Task: estimate the HSE12s result for FrMnBr3 (space group #194) (remark: not the ground state).
Answer: magnetic moment 5.0 μB/formula unit

Task: estimate the PBE+U result for Sr4Ni2O7 (space group #64).
Answer: magnetic moment per formula unit 2.00 μB

Q: What does DFT-r2SCAN give for Sc4CuIn3 (space group P4/mmm)?
A: The total magnetic moment is 0.00 μB per formula unit.

Q: What does DFT-r2SCAN give for CeIr2B (space group P6222) (remark: the magnetic order is undecided)?
A: The magnetic moment per formula unit is 0.41 μB.

Task: estimate the r2SCAN+U result for NiCoO3 (space group #70).
Answer: magnetic moment per formula unit 0.00 μB

Q: What does PBE+U give for Fe2S3O9 (space group #176)?
A: The net moment is 0.00 μB per formula unit.

Task: estimate the DFT-PBE result for TaW2B4 (space group #71).
Answer: total spin moment 0.00 μB/formula unit

Q: What does DFT-r2SCAN give for HfTi7Ta4Fe4 (space group #12) (remark: another spin order may be lower)?
A: The magnetic moment is 2.13 μB per formula unit.